Simulation summary

formula  symmetry  method  remark  result
thortveitite-type In2Ge2O7  C2/m  r²SCAN  -  unit-cell volume 285.3 Å³; number of formula units Z 2; volume per atom 12.97 Å³
zinc-blende InSb  F-43m  HSE06+D3  -  unit cell volume 267.4 Å³; number of atoms in the cell 8; volume per atom 33.42 Å³
tetragonal thorium oxide selenide (ThOSe)  P4/nmm, no. 129  revPBE  -  volume of the conventional unit cell (6 atoms) 117.6 Å³; volume per atom 19.60 Å³
tetragonal BaSnP  P4/nmm, no. 129  r2SCAN+rVV10  -  cell volume 192.8 Å³; number of atoms in the cell 6
monoclinic SnPt2S2Se4  C2/m, no. 12  r2SCAN+D3(BJ)  -  volume of the unit cell 396.9 Å³; number of formula units Z 2; volume per atom 22.05 Å³
tetragonal ditantalum pentoxide (Ta2O5)  I4/mmm, no. 139  CHGNet 0.3.0 (machine-learned potential)  -  cell volume (Z = 2) 268.6 Å³
MgV2O4  Cmcm  HSE06  not the ground state; doubtful  unit cell volume (Z = 4) 271.4 Å³
orthorhombic CuAg7Ge  Imm2, no. 44  HSE06  -  unit cell volume 307.1 Å³; number of atoms in the cell 18